- CsAgCl2 [Cmcm], Cd on Ag's site, in the growth that favours it most: r2SCAN+rVV10 with HSE06 band edges formation energy in the +1 charge state with the Fermi level at the valence band maximum -0.64 eV, formation energy in the -1 charge state with the Fermi level at the valence band maximum 5.15 eV
- Ba₃As₁₄ [#14], arsenic vacancy, 4e site at (0.34, 0.72, 0.72), most favorable growth conditions for the defect: r2SCAN+rVV10 with HSE06 band edges (remark: further charges may be stable) formation energy in the +3 charge state with the Fermi level at the valence band maximum 1.28 eV, formation energy in the +1 charge state with the Fermi level at the valence band maximum 0.86 eV, formation energy in the 0 charge state with the Fermi level at the valence band maximum 1.30 eV, formation energy in the -1 charge state with the Fermi level at the valence band maximum 2.18 eV, formation energy in the -3 charge state with the Fermi level at the valence band maximum 5.27 eV